Computed values

PtTeSe/GaGeTe vdW heterojunction | r²SCAN+rVV10 with HSE06 band edges | CBM of PtTeSe relative to GaGeTe: -0.596 eV
HfSe2 on MoTeSe | r²SCAN+rVV10 with HSE06 band edges | CBM of HfSe2 relative to MoTeSe: -0.555 eV
MoSSe/In2Se3-oct vdW heterojunction | r²SCAN+rVV10 with HSE06 band edges | CBM of MoSSe relative to In2Se3-oct: 1.53 eV
MgI2/PbFI vdW heterojunction | r²SCAN+rVV10 with HSE06 band edges | CBM of MgI2 relative to PbFI: 1.62 eV
SnO/phosphorene vdW heterojunction | r²SCAN+rVV10 with HSE06 band edges | CBM of SnO relative to phosphorene: 1.60 eV
WSSe/Mo0.75W0.25S2 vdW heterojunction | r²SCAN+rVV10 with HSE06 band edges | CBM of WSSe relative to Mo0.75W0.25S2: 0.721 eV
PtSSe/PtSe2 vdW heterojunction | r²SCAN+rVV10 with HSE06 band edges | CBM of PtSSe relative to PtSe2: 0.207 eV
HfNCl/GaS vdW heterojunction | r²SCAN+rVV10 with HSE06 band edges | CBM of HfNCl relative to GaS: -0.597 eV
ZrSSe/Mo0.5W0.5Se2 vdW heterojunction | r²SCAN+rVV10 with HSE06 band edges | CBM of ZrSSe relative to Mo0.5W0.5Se2: -1.21 eV
Mo0.75W0.25S2/MoS2 vdW heterojunction | r²SCAN+rVV10 with HSE06 band edges | CBM of Mo0.75W0.25S2 relative to MoS2: 0.083 eV
ZrSSe on MoTe2 | r²SCAN+rVV10 with HSE06 band edges (remark: unreliable, as it has next to no gap) | CBM of ZrSSe relative to MoTe2: -1.09 eV
InOBr on GaSe | r²SCAN+rVV10 with HSE06 band edges | CBM of InOBr relative to GaSe: -0.946 eV
arsenene/In2Se3-tet vdW heterojunction | r²SCAN+rVV10 with HSE06 band edges | CBM of arsenene relative to In2Se3-tet: 0.396 eV
ZrSe3 on Bi2Te2S | r²SCAN+rVV10 with HSE06 band edges | CBM of ZrSe3 relative to Bi2Te2S: 0.342 eV
Mo0.75W0.25Te2/In2Se3-oct vdW heterojunction | r²SCAN+rVV10 with HSE06 band edges (remark: unreliable, as it has next to no gap) | CBM of Mo0.75W0.25Te2 relative to In2Se3-oct: 1.45 eV
GaGeTe/WTe2 vdW heterojunction | r²SCAN+rVV10 with HSE06 band edges | CBM of GaGeTe relative to WTe2: -0.127 eV
YOBr/PtSeS vdW heterojunction | r²SCAN+rVV10 with HSE06 band edges | CBM of YOBr relative to PtSeS: 2.44 eV
AlOCl on HfS2 | r²SCAN+rVV10 with HSE06 band edges | CBM of AlOCl relative to HfS2: 3.51 eV
BiOCl/PtTe2 vdW heterojunction | r²SCAN+rVV10 with HSE06 band edges (remark: unreliable, as it has next to no gap) | CBM of BiOCl relative to PtTe2: -0.735 eV
PdS2/InSe vdW heterojunction | r²SCAN+rVV10 with HSE06 band edges | CBM of PdS2 relative to InSe: 0.093 eV
SrFI on BiITe | r²SCAN+rVV10 with HSE06 band edges | CBM of SrFI relative to BiITe: 2.82 eV
ZrSeS on MgAl2Se4 | r²SCAN+rVV10 with HSE06 band edges (remark: unreliable, as it has next to no gap) | CBM of ZrSeS relative to MgAl2Se4: -1.51 eV
MoSeS/InSe vdW heterojunction | r²SCAN+rVV10 with HSE06 band edges | CBM of MoSeS relative to InSe: -0.282 eV